MnNi2Pt9 [No. 123] by DFT (r2SCAN) -> E_hull 13 meV per atom, E_coh 5.53 eV per atom, calculated density 18.39 g/cm³, E_form (SOC) -0.214 eV per atom
BaEr2ZnO5 [No. 62] by DFT (r2SCAN) (remark: 4f levels left out) -> E_hull 1 meV per atom, calculated density 8.46 g/cm³
MnInBr2Cl [No. 11] by r²SCAN+U+rVV10 -> E_hull 45 meV per atom, calculated density 4.14 g/cm³
ordered Mg0.5Hg0.5Te [No. 31] by r²SCAN+rVV10 -> E_hull 12 meV per atom, E_coh 2.47 eV per atom, calculated density 5.86 g/cm³, E_form (SOC) -0.587 eV per atom
SrAg2NpCl8 [P-1] by r²SCAN+rVV10 -> E_hull 56 meV per atom, E_coh 3.79 eV per atom, calculated density 4.21 g/cm³, E_form (SOC) -1.816 eV per atom
KLiPuCl5 [No. 15] by r²SCAN+U -> E_hull 42 meV per atom, calculated density 3.19 g/cm³
CH4Co2O7P2 [No. 15] by r²SCAN+rVV10 -> E_hull 37 meV per atom, E_coh 4.82 eV per atom, calculated density 3.14 g/cm³
LiCaNp2O8 [No. 8] by r²SCAN+U -> E_hull 67 meV per atom, calculated density 6.55 g/cm³
K2GeO2 [P-1] by DFT (r2SCAN) -> E_hull 51 meV per atom, E_coh 3.84 eV per atom, calculated density 3.06 g/cm³
Th2Se5 [No. 60] by DFT (r2SCAN) -> E_hull 0.0 meV per atom, E_coh 5.28 eV per atom, calculated density 8.24 g/cm³, E_form (SOC) -1.771 eV per atom; vs measured: Th2Se5 (tetragonal, P42/nmc): density = 8.21 g/cm³ (directly measured, not X-ray)
Bi2ZnCrO6 [No. 8] by r²SCAN+U -> E_hull 88 meV per atom, calculated density 8.16 g/cm³, E_form (SOC) -1.522 eV per atom
LaCrPoO6 [No. 163] by DFT (r2SCAN) -> E_hull 137 meV per atom, E_coh 5.07 eV per atom, calculated density 6.50 g/cm³, E_form (SOC) -2.035 eV per atom
Cs2CeNp2S6 [No. 12] by r²SCAN+rVV10 -> E_hull 6 meV per atom, E_coh 5.10 eV per atom, calculated density 4.94 g/cm³
Sr4SCl6 [No. 137] by r²SCAN+rVV10 -> E_hull 51 meV per atom, E_coh 4.50 eV per atom, calculated density 3.02 g/cm³
Sc2NpO6 [No. 136] by DFT (r2SCAN) -> E_hull 0.0 meV per atom, E_coh 6.78 eV per atom, calculated density 6.12 g/cm³, E_form (SOC) -3.537 eV per atom
C17H14BrMnN2O4S [No. 2] by r²SCAN+rVV10 -> E_hull 274 meV per atom, E_coh 5.04 eV per atom, calculated density 1.81 g/cm³
CeV2O5 [No. 63] by r²SCAN+U -> E_hull 68 meV per atom, calculated density 5.80 g/cm³
KHg2InSe4 [No. 23] by r²SCAN+rVV10 -> E_hull 18 meV per atom, E_coh 2.65 eV per atom, calculated density 6.01 g/cm³, E_form (SOC) -0.669 eV per atom
Rb2KHg2F7 [I4/mmm] by DFT (r2SCAN) -> E_hull 28 meV per atom, E_coh 3.06 eV per atom, calculated density 5.29 g/cm³, E_form (SOC) -2.266 eV per atom
CsRh3S5 [No. 12] by DFT (r2SCAN) -> E_hull 0.0 meV per atom, E_coh 4.28 eV per atom, calculated density 5.58 g/cm³
K5AgO2Cl2 [No. 65] by r²SCAN+rVV10 -> E_hull 5 meV per atom, E_coh 3.18 eV per atom, calculated density 2.74 g/cm³
Mg2PdO4 [No. 74] by DFT (r2SCAN) -> E_hull 17 meV per atom, E_coh 4.63 eV per atom, calculated density 4.77 g/cm³
Ni15Te12O34Cl10 [No. 2] by r²SCAN+U -> E_hull 5 meV per atom, calculated density 5.16 g/cm³, E_form (SOC) -1.173 eV per atom
K2PbI4 [No. 65] by r²SCAN+rVV10 -> E_hull 18 meV per atom, E_coh 2.80 eV per atom, calculated density 4.01 g/cm³, E_form (SOC) -1.221 eV per atom